Calculated properties

| formula | space group | method | result |
|---|---|---|---|
| Ag2MgGaTe4 | I-4 | r2SCAN+rVV10 | average Ag Bader charge 0.14 e; average Mg Bader charge 1.58 e; average Ga Bader charge 0.71 e; average Te Bader charge -0.64 e |
| Sr2AgIn6 | P-3m1 | r²SCAN | average Sr Bader charge 1.33 e; average Ag Bader charge -0.57 e; average In Bader charge -0.35 e |
| Ag2ZnAlF7 | Imma | r²SCAN | average Ag Bader charge 0.81 e; average Zn Bader charge 1.54 e; average Al Bader charge 2.64 e; average F Bader charge -0.83 e |
| RbTlSe5 | Cm | r2SCAN+rVV10 | average Rb Bader charge 0.80 e; average Tl Bader charge 0.57 e; average Se Bader charge -0.27 e |